Calculated properties

Au$_{8}$Ca$_{3}$Sn (R3m) was studied in DFT-r2SCAN, where its bare intraband plasma frequency ħω_p equals 3.04 eV, its minimum unscreened plasma energy over polarizations equals 2.93 eV, its ħω of the lowest plasmon equals 9.30 eV, its negative of the ratio of the real to the imaginary part of the permittivity at 633 nm equals 0.73, its total solar absorptance of an opaque surface equals 33 % and its visible light transmittance of a 10 nm film equals 33 %.